First-principles data

crystal & symmetry & functional & result \\
\hline
TaNi7 & Fm-3m & SevenNet-0 (machine-learned potential) & unit-cell volume (Z = 4) 373.0 Å³; volume per atom 11.66 Å³ \\
rhombohedral SrHgO$_2$ & R$\bar{3}$m, #166 & DFT (PBEsol) & unit-cell volume (hexagonal axes) 238.6 Å³; number of atoms in the cell 12 \\
YbOsSi2 & Cmcm & r2SCAN meta-GGA & unit-cell volume 284.5 Å³; number of atoms in the cell 16 \\
tetragonal Hf$_5$N$_4$ & I4/m, #87 & r2SCAN meta-GGA & unit-cell volume 229.3 Å³; number of atoms in the cell 18 \\
monoclinic Ca$_2$AgCu$_2$ & C2/c, #15 & DFT (PBEsol) & unit-cell volume 411.1 Å³; number of formula units Z 4; volume per atom 20.56 Å³ \\
cubic Cd$_4$SnSiO$_8$ & F$\bar{4}$3m, #216 & r2SCAN meta-GGA & unit-cell volume 723.5 Å³; number of atoms in the cell 56 \\
cubic Mg$_2$Sn & - & DFT (PBEsol) & unit-cell volume (Z = 4) 306.6 Å³ \\
trigonal CaCu$_2$As$_2$ & P$\bar{3}$m1, #164 & DFT (PBEsol) & unit-cell volume 93.06 Å³; number of atoms in the cell 5; volume per atom 18.61 Å³ \\
monoclinic CsAuS$_3$ & C2/c, #15 & r2SCAN+rVV10 & unit-cell volume (20 atoms) 582.8 Å³ \\
NaK2I3 & I4/mmm & DFT (PBEsol) & unit-cell volume (12 atoms) 477.5 Å³ \\
monoclinic Hg$_2$As$_3$I & C2/c, #15 & PET-OMat-S (machine-learned potential) & unit-cell volume (Z = 4) 688.0 Å³ \\
trigonal Bi$_4$Sb$_2$S$_3$ & P$\bar{3}$m1, #164 & PET-OMAD-S+D3(BJ) (machine-learned potential) & unit-cell volume 235.9 Å³; number of formula units Z 1; volume per atom 26.22 Å³ \\